r²SCAN gives tetragonal Pt2RhIn (space group I4/mmm) a quadrupole asymmetry parameter for rhodium of 0.00.
HSE06 + spin-orbit coupling predicts that hole-type charge carriers in orthorhombic Li3P7 (space group P212121) has a 600 K Seebeck coefficient when doped to 1e+18 carriers per cubic centimeter of 650 μV/K, a 600 K Seebeck coefficient when doped to 1e+19 carriers per cubic centimeter of 452 μV/K, a 600 K Seebeck coefficient when doped to 1e+20 carriers per cubic centimeter of 257 μV/K and a 600 K Seebeck coefficient when doped to 1e+21 carriers per cubic centimeter of 84 μV/K.
r²SCAN predicts that Ba2AmSnO6 (space group Fm-3m) has an effective density of states in the valence band at 300 K of 6.2e+19 cm^-3, an E(VB) − E(VB−1) in the spin channel of the valence-band maximum of 0.36 eV and an absolute energy difference between the majority- and minority-spin VBMs of 1.41 eV.
r²SCAN gives γ′-NbCo3 a m(Nb) of -0.35 Bohr magnetons and a m(Co) of 0.85 Bohr magnetons.